{"formula": "CsAg3Hg2SnAs4Se12", "sg": "C2, #5", "case": "temperature: 300", "xc": "Boltzmann equation in r2SCAN+rVV10", "mean lattice thermal conductivity in r2SCAN with dispersion forces at 300 K [W/(m K)]": 0.26, "lattice thermal conductivity in its worst direction at 300 K by the Boltzmann equation in r2SCAN [W/(m K)]": 0.24, "ratio of the best direction's lattice thermal conductivity to the worst's at 300 K by the Boltzmann equation in r2SCAN": 1.21, "mean width of the phonons, as a share of their frequency, at 300 K by the Boltzmann equation in r2SCAN [%]": 5.60, "share of the lattice thermal conductivity that is tunnelling between modes at 300 K by the Boltzmann equation in r2SCAN [%]": 50.00}
{"formula": "CdZnSe2", "sg": "I-42d, #122", "case": "temperature: 300", "xc": "Boltzmann equation in r2SCAN+rVV10", "mean lattice thermal conductivity in r2SCAN with dispersion forces at 300 K [W/(m K)]": 5.6, "lattice thermal conductivity in its worst direction at 300 K by the Boltzmann equation in r2SCAN [W/(m K)]": 5.21, "ratio of the best direction's lattice thermal conductivity to the worst's at 300 K by the Boltzmann equation in r2SCAN": 1.11, "mean width of the phonons, as a share of their frequency, at 300 K by the Boltzmann equation in r2SCAN [%]": 1.95, "share of the lattice thermal conductivity that is tunnelling between modes at 300 K by the Boltzmann equation in r2SCAN [%]": 2.50}
{"formula": "TaW2ReS8", "sg": "Pmmn, #59", "case": "temperature: 300", "xc": "Boltzmann equation in r2SCAN+rVV10", "mean lattice thermal conductivity in r2SCAN with dispersion forces at 300 K [W/(m K)]": 74.4, "lattice thermal conductivity in its worst direction at 300 K by the Boltzmann equation in r2SCAN [W/(m K)]": 3.52, "ratio of the best direction's lattice thermal conductivity to the worst's at 300 K by the Boltzmann equation in r2SCAN": 31.30, "mean width of the phonons, as a share of their frequency, at 300 K by the Boltzmann equation in r2SCAN [%]": 0.16, "share of the lattice thermal conductivity that is tunnelling between modes at 300 K by the Boltzmann equation in r2SCAN [%]": 0.19}
{"formula": "TlCuSe4", "sg": "P212121, #19", "case": "temperature: 300", "xc": "Boltzmann equation in r2SCAN+rVV10", "mean lattice thermal conductivity in r2SCAN with dispersion forces at 300 K [W/(m K)]": 0.27, "lattice thermal conductivity in its worst direction at 300 K by the Boltzmann equation in r2SCAN [W/(m K)]": 0.24, "ratio of the best direction's lattice thermal conductivity to the worst's at 300 K by the Boltzmann equation in r2SCAN": 1.18, "mean width of the phonons, as a share of their frequency, at 300 K by the Boltzmann equation in r2SCAN [%]": 5.44, "share of the lattice thermal conductivity that is tunnelling between modes at 300 K by the Boltzmann equation in r2SCAN [%]": 39.62}